MgBa2SeO6 (Fm-3m, #225), (001) plane strained biaxially by -1.2% by PBEsol => photon energy at which the absorption coefficient reaches 10 μm⁻¹ 5.621 eV, optical reflectance for 589 nm light 14.76 %, index of refraction at 589 nm 2.227, extinction coefficient at 589 nm 0.196, index of refraction at 193 nm 2.487, extinction coefficient at 193 nm 0.469